We ran r2SCAN+rVV10 on TiAl(101) on SnO2(100) (rutile structure) (remark: the interface didn't stay intact) and found that its interfacial distance is 1.07 Å. When Nb(110)/ε-TaN-structured TaN(10−11) is calculated with r2SCAN+rVV10, the interfacial distance is 1.37 Å. When monolayer SnS2 on TaN(100) is calculated with r2SCAN+rVV10 (remark: the sheet didn't stay whole), the interlayer distance is 2.35 Å and the contact work function is 3.13 eV. We ran r2SCAN+rVV10 on Pd(001)/La2O3(0001) and found that its interfacial distance is 1.92 Å. When W(110) on SrO(001) (rock salt structure) is calculated with r2SCAN+rVV10, the interfacial distance is 2.38 Å. When Ce(111)/YF3(111) is calculated with r2SCAN+rVV10, the interfacial distance is 1.81 Å. When Sn(100)/NaF(110) is calculated with r2SCAN+rVV10, the interfacial distance is 2.81 Å.